Simulation summary

* WOs2Sn in P4/mmm: PET-OMAD-S (machine-learned potential) unit cell volume 62.88 Å³, number of atoms in the cell 4
* HfCo5 in P63mc, hexagonal: r2SCAN unit cell volume 148.9 Å³, number of formula units Z 2
* KCaLaH6 in P-6, hexagonal: r2SCAN unit cell volume 125.2 Å³, number of formula units Z 1, volume per atom 13.91 Å³
* Ba2V2O7 in C2/m: PET-MAD-S 1.6+D3(BJ) (machine-learned potential) unit cell volume (Z = 2) 396.0 Å³, volume per atom 18.00 Å³
* Ta6Co6Be in R-3m, rhombohedral: r2SCAN unit cell volume (hexagonal axes, Z = 3) 516.4 Å³
* Hf4C3N in Pm-3m, cubic: SevenNet-0 (machine-learned potential) volume of the unit cell (8 atoms) 98.69 Å³, volume per atom 12.34 Å³
* CuIn in P-3m1, trigonal: MACE-MPA-0 (machine-learned potential) unit cell volume (4 atoms) 75.88 Å³, volume per atom 18.97 Å³
* InPt5Pd2 in I4/mmm, tetragonal: SOGGA11 conventional cell volume (Z = 2) 251.5 Å³
* ordered Si0.5Ge0.5O2 in P21, monoclinic: SevenNet-0 (machine-learned potential) conventional cell volume (12 atoms) 194.4 Å³
* Sc6Zn3Ga in P21/m: r2SCAN cell volume 394.0 Å³, number of formula units Z 2
* La2WO6 in P21/c: r2SCAN unit cell volume 274.7 Å³, number of atoms in the cell 18, volume per atom 15.26 Å³
* Na4SnS4 in P-421c, tetragonal: PET-OMAD-S (machine-learned potential) unit cell volume (18 atoms) 422.3 Å³
* Lu3In in P63/mmc, hexagonal: r2SCAN unit cell volume 211.4 Å³, number of formula units Z 2
* rock-salt LuS in Fm-3m, cubic: r2SCAN cell volume (Z = 4) 154.0 Å³
* ordered InP0.5As0.5 in P-4m2, tetragonal: PBE unit cell volume 112.8 Å³, number of atoms in the cell 4
* Ag2Pd3 in Fmmm, orthorhombic: SevenNet-0 (machine-learned potential) volume of the unit cell 328.1 Å³, number of atoms in the cell 20
* ordered In0.625Ga0.375Te in P3m1, trigonal: r2SCAN+D3(BJ) unit cell volume 540.6 Å³, number of atoms in the cell 16
* AgSn in P21/m: r2SCAN cell volume 87.88 Å³, number of atoms in the cell 4
* FeRu3Zn2Si2 in I4mm: PBE cell volume 207.4 Å³, number of atoms in the cell 16
* Ba2BeUS5 in Cmc21, orthorhombic: r2SCAN+rVV10 volume of the conventional unit cell 915.5 Å³, number of formula units Z 4, volume per atom 25.43 Å³
* Mg2SiO4 in Fd-3m, cubic: LDA conventional cell volume (56 atoms) 517.9 Å³
* RaMgAsH in P3m1, trigonal: PBEsol volume of the unit cell (4 atoms) 92.13 Å³
* ordered Rb0.75Li0.25F in R-3c, rhombohedral: r2SCAN+rVV10 volume of the unit cell (hexagonal axes) 906.7 Å³, number of atoms in the cell 48, volume per atom 18.89 Å³
* ordered Cd0.5Zn0.5Se0.75Te0.25 in C2, monoclinic: PET-OMAD-S (machine-learned potential) unit cell volume (16 atoms) 423.2 Å³
* Ta3Mn8Mg in P3m1: PBEsol conventional cell volume 151.2 Å³, number of formula units Z 1
* ordered CdTe0.5S0.5 in P-4m2, tetragonal: PET-OMAD-S+D3(BJ) (machine-learned potential) conventional cell volume (4 atoms) 112.9 Å³
* MgMoO4 in P-1, triclinic: r2SCAN+rVV10 unit-cell volume 510.5 Å³, number of formula units Z 6
* V3PdCu3In in P4mm, tetragonal: PBEsol unit cell volume 108.6 Å³, number of formula units Z 1, volume per atom 13.58 Å³
* CaMgGeSe3 in P-6, hexagonal: r2SCAN cell volume (Z = 1) 152.3 Å³
* Ag3La2GaO6 in C2/m, monoclinic: HSE06 volume of the conventional unit cell 399.6 Å³, number of formula units Z 2, volume per atom 16.65 Å³
* Zr3CN2 in P21/m, monoclinic: PET-OMat-S (machine-learned potential) conventional cell volume (Z = 2) 149.5 Å³
* CsNiH in Cmcm, orthorhombic: PET-MAD-S 1.6 (machine-learned potential) unit cell volume 271.9 Å³, number of formula units Z 4